Calculated properties

Mn1 Mo1 P1 in P-62m; r²SCAN; minimum Mn–P interatomic distance: 2.31 Å; minimum Mo–P interatomic distance: 2.47 Å
Cs1 Rb1 Se2 Si1 Te1 in C2/m; r²SCAN+rVV10; energy separation between the two highest valence bands: 0.10 eV
In4Se in I4/m; r²SCAN+rVV10; formation energy per atom: -0.15 eV per atom
Au3 Pd1 Sc4 in Pmmm; r²SCAN; stiffness coefficient c11: 155 GPa; stiffness coefficient c12: 99.0 GPa; stiffness coefficient c13: 98.3 GPa; stiffness coefficient c22: 176 GPa; stiffness coefficient c23: 77.9 GPa; stiffness coefficient c33: 177 GPa
amorphous Te42Ge29Si21Se8; r²SCAN+rVV10 (remark: a learned potential made the glass); high-frequency relative permittivity (ε_∞): 12.7; zero-frequency dielectric constant: 18.5
Al1 N2 Sc1 in Pmc2_1, CB electrons; HSE06+SOC; maximum PF/τ at 300 K: 12 ×10¹⁰ W/(m K² s); maximum PF/τ at 600 K: 30 ×10¹⁰ W/(m K² s); maximum PF/τ at 900 K: 50 ×10¹⁰ W/(m K² s)
τ-boride Tm2Ni21B6; r²SCAN; real part of the dielectric function at 633 nm: -4.0; Im(ε) at 633 nm: 17
O4 Ru1 Zn1 in P2/c; r²SCAN; ρ_calc: 6.01 g cm⁻³; E_hull (compound itself excluded from the hull): 45 meV per atom; cohesion energy: 4.31 eV per atom